First-principles data

[MS-PBEl] SrLaGe₄ (space group No. 119): DOS within ~0.4 eV of E_F = 0.347 states/eV per atom
[HSE12s] B2 MnPd, Fe substitutional on Mn, 1 out of 16: DOS within ~0.4 eV of E_F = 0.387 states/eV per atom, spin polarization near the Fermi level = 7.53 %, largest on-site spin moment = 4.661 μB
[GGA-PBEsol] LaY₂Fe₉ (space group No. 166), neutral missing Y atom, supercell of 36 atoms: DOS within ~0.4 eV of E_F = 1.155 states/eV per atom, spin polarization near the Fermi level = -24.48 %, net spin magnetisation per cell = 48.74 μB, largest on-site spin moment = 2.257 μB
[mBEEF] Hf₂MnPt₉ (space group No. 123), magnetic ordering: ferromagnetic: DOS within ~0.4 eV of E_F = 0.495 states/eV per atom, spin polarization near the Fermi level = 17.40 %, largest on-site spin moment = 4.224 μB
[r²SCAN] W₅MoIr₅Cu (space group No. 6), neutral Ir antisite on the W site (site 3 of 5), supercell of 24 atoms: DOS within ~0.4 eV of E_F = 0.583 states/eV per atom
[GGA-PBEsol] FeRh6Pt (space group P4/mmm), Os substituting for Fe, 1 in 4: DOS within ~0.4 eV of E_F = 1.250 states/eV per atom, spin polarization near the Fermi level = 1.60 %, net spin magnetisation per cell = 2.761 μB, largest on-site spin moment = 2.818 μB
[GGA-PBEsol] Ir3Cu2 (space group R-3m), Mn substituting for Ir (next to 6 Cu and 6 Ir), 1 in 21: DOS within ~0.4 eV of E_F = 0.848 states/eV per atom, spin polarization near the Fermi level = 0.18 %, net spin magnetisation per cell = 3.86 μB, largest on-site spin moment = 3.305 μB
[GGA-PBEsol] Ag₈SbP₂ (space group No. 12): DOS within ~0.4 eV of E_F = 0.237 states/eV per atom
[WC] Hf₆Sn₂Ge (space group No. 189): DOS within ~0.4 eV of E_F = 0.461 states/eV per atom
[GGA-PBEsol] YCuSi (space group No. 47): DOS within ~0.4 eV of E_F = 0.484 states/eV per atom
[r2SCAN+SOC] WGe₅C₆ (space group No. 21): DOS within ~0.4 eV of E_F = 0.303 states/eV per atom
[vdW-DF2] ZrAuAl₂ (space group No. 123), Zn substitutional on Al, 1 out of 16: DOS within ~0.4 eV of E_F = 0.456 states/eV per atom